With r2SCAN+rVV10, we obtain for LaGaSe2 in Pm a phonon cutoff frequency of 242 cm⁻¹, a highest longitudinal-optic mode frequency at the Brillouin zone centre of 239 cm⁻¹, an average phonon frequency of 130 cm⁻¹, an equivalent Debye temperature for the first phonon frequency moment of 250 K, a largest gap in the vibrational density of states (VDOS) of 22 cm⁻¹ and a zero-point vibrational energy of 24.2 meV per atom.